## monoclinic Mn₃(AsO₄)₂ (P2₁/c)
hybrid DFT (HSE06) results
sizes of the largest moments within atomic spheres (Mn): 4.26 μB

## tetragonal CaScBi (I4/mmm)
hybrid DFT (HSE06) results
sizes of the largest moments within atomic spheres (Sc): 0.49 μB

## triclinic Li₂AgIrCl₈ (P-1)
hybrid DFT (HSE06) results
sizes of the largest moments within atomic spheres (Ir): 0.48 μB
sizes of the largest moments within atomic spheres (Ag): 0.35 μB
sizes of the largest moments within atomic spheres (Cl): 0.11 μB

## orthorhombic Cs₂AgPtO₄ (Amm2)
hybrid DFT (HSE06) results
sizes of the largest moments within atomic spheres (Pt): 0.45 μB
sizes of the largest moments within atomic spheres (O): 0.11 μB

## monoclinic C₁₂H₁₀CuN₆S₂ (C2/c)
hybrid DFT (HSE06) results
sizes of the largest moments within atomic spheres (Cu): 0.72 μB

## monoclinic KAgGaF₆ (C2)
hybrid DFT (HSE06) results
sizes of the largest moments within atomic spheres (Ag): 0.64 μB

## Na2SbF6 (P42/mnm)
hybrid DFT (HSE06) results
sizes of the largest moments within atomic spheres (Sb): 0.18 μB

## rhombohedral Ce₆TaO₁₂ (R-3)
hybrid DFT (HSE06) results
sizes of the largest moments within atomic spheres (Ce): 0.78 μB

## triclinic KOs₂O₈ (P-1)
hybrid DFT (HSE06) results
sizes of the largest moments within atomic spheres (Os): 0.17 μB

## rhombohedral Ag₇BiF₁₂ (R-3)
hybrid DFT (HSE06) results
sizes of the largest moments within atomic spheres (Ag): 0.21 μB
sizes of the largest moments within atomic spheres (F): 0.10 μB

## tetragonal Ni₅SiS₂ (I4/mmm)
hybrid DFT (HSE06) results
sizes of the largest moments within atomic spheres (Ni): 0.67 μB

## trigonal CaMnTeO₆ (P312)
hybrid DFT (HSE06) results
sizes of the largest moments within atomic spheres (Mn): 2.63 μB